crystal & symmetry & case & theory & remark & result & expt. \\
\hline
In$_3$Rh$_4$Sc & R$\bar{3}$m & +6.75% shear deformation between [1$\bar{1}$00] and [0001] & DFT-HSE06 & doubtful: the average over energy may be far from the value at the Fermi level itself, and can even change the other way & density of electronic states g(E) within roughly 0.2 eV on either side of the Fermi level 0.353 states/eV per atom & - \\
ScGe$_3$N$_5$ & Pnma & - & DFT-r2SCAN & - & formation energy -0.56 eV per atom & - \\
FeMnS$_2$ & P$\bar{4}$m2 & temp. 300 K & r²SCAN+rVV10 & - & a-axis lattice thermal conductivity 15 W/m-K; lattice thermal conductivity along the b axis 15 W/m-K; c-axis lattice thermal conductivity 2.5 W/m-K & - \\
Co$_3$Hg$_2$O$_8$ & P$\bar{1}$ & - & r²SCAN+U & - & total spin moment (SOC included) 1.00 μB per formula unit & - \\
Ru$_5$W$_2$ & R$\bar{3}$m & - & rev-vdW-DF2 & - & density of electronic states g(E) within roughly 0.2 eV on either side of the Fermi level 1.132 states/eV per atom & - \\
americium zirconium oxide Am$_4$ZrO$_{10}$ & R$\bar{3}$m & - & DFT-r2SCAN & - & theoretical band gap of the insulating spin channel 3.64 eV & - \\
InZn$_5$Sc$_2$ (100) surface & Amm2 & terminated by ScZn$_3$ over ScZn$_2$In & DFT-r2SCAN & - & workfunction 3.82 eV & - \\
TmCuAl & P-62m & - & DFT-r2SCAN & 4f moments left out & net magnetization 0.00 μ_B/atom & saturation moment per atom 1.57 μB (Fe2P type, printed per rare-earth atom) \\